Calculated properties

formula	symmetry	case	theory	remark	result
PSe2Ti2	-	2D sheet, bilayer, 180° twist, Se on top of P	DFT (LDA)	-	density of states within about 0.2 eV of the Fermi level 0.414 states/eV per atom
Ca3Ni2Zn3	Pnma	-	DFT-r2SCAN	-	states at the Fermi level per eV per atom of its element (Ca 3d) 0.39; states at the Fermi level per eV per atom of its element (Ni 3d) 0.38; states at the Fermi level per eV per atom of its element (Zn 3d) 0.006
FO4PZr	C2/c	N(O) defect, Wyckoff site 8f, x = 0.16, y = 0.01, z = 0.41, optimal growth conditions for forming this defect	r²SCAN with HSE06 band edges	-	formation energy with Fermi level in mid gap 2.38 eV
F-43m SiGe(110)/F-43m GaP(110) heterointerface	-	-	DFT-HSE06	not checked against measurements	valence offset (film less substrate) 0.90 eV
C5V6 (2-1-14) surface	P3112	outermost layer C5V6, subsurface C5V6	DFT-r2SCAN	-	surface energy 2.03 J/m2
6H-zinc(II) sulfide	P63mc	S(Zn) defect, position 2a, x/a = 0, y/b = 0, z/c = 0	DD-RSH-CAM	-	transition level above valence band (-1/-2) 2.76 eV; transition level below conduction band (-1/-2) 1.35 eV
Au2CNV4	P-3m1	-	DFT-r2SCAN	-	log moment slope with log volume 6.76; hydrostatic bulk modulus 190 GPa
K2PS5	P-1	-	r²SCAN+rVV10	-	bulk over shear modulus 1.99; longitudinal sound speed 3.75 km/s; transverse sound speed 2.06 km/s; mean sound speed 2.29 km/s; Debye temperature 230 K; minimum lattice thermal conductivity 0.50 W/(m K)
Cu2RuTa	I4/mmm	-	DFT-r2SCAN	-	states at Fermi level with spin-orbit coupling 0.41 per eV per atom; cohesive energy with spin-orbit coupling 5.47 eV/atom
wurtzite beryllia	P63mc	Li(Be)–v(O) center	DFT-HSE06	-	transition level above valence band (+1/0) 4.59 eV; transition level below conduction band (+1/0) 4.98 eV; transition level above valence band (0/-1) 4.97 eV; transition level below conduction band (0/-1) 4.60 eV
roquesite (copper indium disulfide)	-	v(In) defect	r²SCAN with HSE06 band edges	-	unpaired electrons (charge 0) 1; unpaired electrons (charge -2) 1
KVO2(IO3)2·H2O	P212121	-	DFT-r2SCAN	-	electron density of states mass 21 m_e; effective density of conduction states at 300 K 2.4e+21 per cm³; distance to the next conduction band 0.00 eV; hole mass 12 m_e; hole density of states mass 9.8 m_e; effective density of valence states at 300 K 7.6e+20 per cm³